{"formula": "YTaS6", "sg": "Pm", "xc": "PBE+D3(BJ)", "conventional cell volume (8 atoms) [Å³]": 161.2, "volume per atom [Å³]": 20.15}